Computed values

r2SCAN gives tetragonal Ag5Cu3 (P4/mmm) (+1.5% uniaxial strain along [110], other dimensions held) a lowest optical phonon at the zone centre (negative if imaginary) of 47.01 cm⁻¹.

r2SCAN+D3(BJ) predicts that monoclinic CdHg3O4 (Pm) (-1% biaxial strain in the (010) plane) has a lowest optical phonon at the zone centre (negative if imaginary) of -54.15 cm⁻¹.

HISS gives Ca2AgPt3 (R-3m) a lowest optical phonon at the zone centre (negative if imaginary) of 62.42 cm⁻¹.

Stillinger-Weber (force field) gives trigonal HgCd3Se3Te (P3m1) a lowest optical phonon at the zone centre (negative if imaginary) of 36.62 cm⁻¹.

r2SCAN gives L12 VRh3 (+0.75% uniaxial strain along [111]) a lowest optical phonon at the zone centre (negative if imaginary) of 115.2 cm⁻¹.

GFN1-xTB (tight binding) gives monoclinic Ge4Si3C (Pm) (-3.6% biaxial strain in the (100) plane) (remark: doubtful: it relaxed to a cell whose proportions differ from the given one's by over 8%) a lowest optical phonon at the zone centre (negative if imaginary) of 59.57 cm⁻¹.

BEEF-vdW gives trigonal Cd2ZnS2Te (P3m1) a lowest optical phonon at the zone centre (negative if imaginary) of 30.33 cm⁻¹.

PBEsol gives Li7O2Cl3 (I4/mmm) (at 1.5 GPa) a lowest optical phonon at the zone centre (negative if imaginary) of 108.0 cm⁻¹, a mean electronic relative permittivity of 3.186, a long-wavelength refractive index (mean over directions) of 1.785 and a birefringence (extraordinary less ordinary index) of -0.004.

PET-OMat-S (machine-learned potential) gives orthorhombic Hf2ZrMoC4 (Pmmm) a lowest optical phonon at the zone centre (negative if imaginary) of 98.70 cm⁻¹.

r2SCAN predicts that Ta2V2WMo (P4mm) (on the lattice of Ta2V2WCr) has a lowest optical phonon at the zone centre (negative if imaginary) of 36.61 cm⁻¹.

r2SCAN predicts that monoclinic Rb2LaBiS4 (P2/m) (at 4 GPa) has a lowest optical phonon at the zone centre (negative if imaginary) of 45.98 cm⁻¹.

PET-OMAD-S (machine-learned potential) predicts that monoclinic CsAlSe3 (Cc) (+0.8% biaxial strain in the (001) plane) has a lowest optical phonon at the zone centre (negative if imaginary) of 29.81 cm⁻¹.

r2SCAN predicts that monoclinic Fe2GaC (C2/m) (remark: not the ground state) has a lowest optical phonon at the zone centre (negative if imaginary) of 101.2 cm⁻¹.

PBE0-1/3 gives orthorhombic Cd3ZnTe4 (Amm2) (+3% uniaxial strain along [100]) a lowest optical phonon at the zone centre (negative if imaginary) of 32.74 cm⁻¹.

PET-OMAD-S (machine-learned potential) gives orthorhombic CdHg2Zn2Se5 (Imm2) a lowest optical phonon at the zone centre (negative if imaginary) of 16.10 cm⁻¹, a mean lattice thermal conductivity at 300 K of 0.845 W/(m K) and a mean lattice thermal conductivity at 300 K with a single isotope of each element of 0.858 W/(m K).

SevenNet-0 (machine-learned potential) predicts that orthorhombic WCuAl (Fmmm) (remark: doubtful: it relaxed to a cell whose proportions differ from the given one's by over 8%) has a lowest optical phonon at the zone centre (negative if imaginary) of 43.24 cm⁻¹.

r2SCAN predicts that W3Te4 (P63/m) (-1.5% uniaxial strain along [1-100]) has a lowest optical phonon at the zone centre (negative if imaginary) of 47.21 cm⁻¹.

PBEsol gives monoclinic LaNbO4 a lowest optical phonon at the zone centre (negative if imaginary) of 112.2 cm⁻¹, a mean lattice thermal conductivity at 300 K of 3.581 W/(m K) and a mean lattice thermal conductivity at 300 K with a single isotope of each element of 3.583 W/(m K).

PBEsol gives Mg3CuNi2In3 (P-62m) a lowest optical phonon at the zone centre (negative if imaginary) of 81.75 cm⁻¹.

r2SCAN gives Sc2CH2 (P-3m1) (-0.5% biaxial strain in the (0001) plane) a lowest optical phonon at the zone centre (negative if imaginary) of 217.1 cm⁻¹.

PET-OMat-S (machine-learned potential) gives tetragonal Cs2MnCl4Br2 (I4/mmm) a lowest optical phonon at the zone centre (negative if imaginary) of 34.48 cm⁻¹.

PBEsol predicts that orthorhombic ZrGeO4 (Cmmm) (at 2 GPa) has a lowest optical phonon at the zone centre (negative if imaginary) of 114.9 cm⁻¹.

SevenNet-l3i5 (machine-learned potential) gives Ru2NiPtSi2 (P4/mmm) a lowest optical phonon at the zone centre (negative if imaginary) of 74.93 cm⁻¹.

PBEsol predicts that orthorhombic CdZnSeTe (I2_12_12_1) (at 6 GPa) has a lowest optical phonon at the zone centre (negative if imaginary) of 25.49 cm⁻¹.

r2SCAN predicts that tetragonal Pt2Pd3 (I4/mmm) has a lowest optical phonon at the zone centre (negative if imaginary) of 64.25 cm⁻¹.

PBEsol predicts that triclinic KB3S5 (P1) (+2.4% uniaxial strain along [010]) has a lowest optical phonon at the zone centre (negative if imaginary) of 66.62 cm⁻¹.

r2SCAN gives AuIn2 (Fm-3m) (+1.6% uniaxial strain along [111], other dimensions held) a lowest optical phonon at the zone centre (negative if imaginary) of 110.2 cm⁻¹.

r2SCAN predicts that orthorhombic In4AlAs5 (Imm2) has a lowest optical phonon at the zone centre (negative if imaginary) of 47.46 cm⁻¹, a mean lattice thermal conductivity at 300 K of 14.40 W/(m K) and a mean lattice thermal conductivity at 300 K with a single isotope of each element of 14.42 W/(m K).

PBEsol predicts that cubic HfAuAl (F-43m) has a lowest optical phonon at the zone centre (negative if imaginary) of 163.2 cm⁻¹ and a birefringence (extraordinary less ordinary index) of 0.000.

rVV10 gives tetragonal OF2 (I4_1/amd) a lowest optical phonon at the zone centre (negative if imaginary) of 20.29 cm⁻¹.

HSE06 gives tetragonal TaCu2Al (P4/mmm) a lowest optical phonon at the zone centre (negative if imaginary) of 123.7 cm⁻¹.

PBEsol gives tetragonal Cu2InGaS4 (I-4) (+1.5% uniaxial strain along [110]) a lowest optical phonon at the zone centre (negative if imaginary) of 75.03 cm⁻¹.